Calculated properties

Cs2Mn3Se4 in Ibam, at 300 K; r2SCAN+rVV10; 100 × F_cubic/F_harmonic at classical thermal displacements: 24; percent of heat-carrying phonon scattering due to four-phonon processes: 14; percentage of κ_lat carried by phonon coherences: 8
Sr2Ir3 in Cmce, No. 64; r2SCAN; CIE 1976 lightness: 77; CIE 1976 a* coordinate: 1; b*: 1; CIELAB chroma C*: 1
Ag8GaAl4 in Amm2, No. 38; r2SCAN; G: 35.8 GPa; tensile modulus: 96.3 GPa; Poisson's ratio σ: 0.34; density: 7.96 g cm⁻³; hydrostatic bulk modulus: 102 GPa; universal elastic anisotropy index: 0.14
tavorite LiCoSO4F; EV93; highest spin magnetic moment among all atomic sites: 2.706 μ_B
Sr4AlNbO8 in P21/c, N on O's site, site 4e at 0.05 0.71 0.87; r2SCAN with HSE06 band edges; acceptor ionization energy (0/-1): 1.78 eV; (0/-1) CTL below the CBM: 2.82 eV
inverse trirutile Cr2TeO6(001) surface, 9.1 Å thick film; HSE03 (remark: doubtful: the cell's symmetry or starting geometry may have kept it from a lower structure); computed E_gap: 2.7 eV
HfNiGa in P-62m, No. 189, uniaxially strained by +3% along [0001]; SCAN; density of states within about 0.2 eV of the Fermi energy: 0.383 states/eV per atom
ordered AgGaSe1.75Te0.25 in P3m1, No. 156, lattice fixed to that of In4Ga4Se7Te; r2SCAN+D3(BJ); density of states within about 0.4 eV of the Fermi energy: 0.668 states/eV per atom